Computed values

| formula | symmetry | case | method | remark | substitution energy [eV] |
|---|---|---|---|---|---|
| Sn2TaS4Se2 | No. 164 | Ga dopant on a Sn site, 1 in 8 | PET-OMAD-S (machine-learned potential) | doubtful: it includes the strain energy of another functional's geometry | 0.19 |
| ZnAuRbS2 | No. 12 | Se dopant on a S site, 1 in 12 | DFT (PBEsol) | - | 0.24 |
| ZrHf3N2 | No. 12 | O dopant on a N site (next to 4 Hf and 2 Zr), 1 in 12 | DFT (PBEsol) | - | -1.43 |
| GaInCdO4 | No. 8 | H dopant on an O site (next to 2 Cd, 1 Ga and 1 In), 1 in 16 | DFT (r2SCAN) | - | 3.64 |
| B2 AlRu | - | Co dopant on a Ru site, 1 in 16 | DFT (r2SCAN) | - | 0.40 |
| In2Zr8C3N3 | No. 164 | W dopant on a Zr site (next to 6 C), 1 in 24 | DFT (PBEsol) | - | 1.70 |
| GaInN2 | No. 8 | Zn dopant on an In site (site 2 of 4), 1 in 8 | r2SCAN+D3(BJ) | - | 1.34 |
| smirnite (Bi2TeO5) | - | Hf dopant on a Bi site (3-fold site), 1 in 8 | r2SCAN+D3(BJ) | doubtful | -5.00 |
| AlGa2In3As6 | No. 25 | Zn dopant on a Ga site, 1 in 4 | optB86b-vdW | doubtful: it includes the strain energy of another functional's geometry | 0.60 |
| X1-La2SiO5 | - | Nb dopant on a Si site, 1 in 4 | DFT (PBEsol) | - | 2.67 |
| Cr3Si-type AlNb3 | - | Ag dopant on a Nb site, 1 in 24 | hybrid DFT (HSE06) | - | 0.08 |
| Ga3In4As6Sb | No. 8 | Se dopant on an As site (site 2 of 6), 1 in 18 | DFT (r2SCAN) | doubtful | 0.09 |
| α-SnS | Pnma | Re substituting for Sn, 1 in 16 | PET-OMat-S (machine-learned potential) | - | 3.18 |
| AgCuAl3 | P-3m1 | In substituting for Ag, 1 in 8 | r2SCAN+SOC | doubtful: it includes the strain energy of another functional's geometry | 1.68 |
| In3Y9N2 | No. 164 | Pb dopant on an In site (site 2 of 2), 1 in 6 | BLYP | doubtful: it includes the strain energy of another functional's geometry | 0.11 |
| Be2Ge2PAs3 | C2 | Sn substituting for Ge, 1 in 8 | DFT (r2SCAN) | - | 0.20 |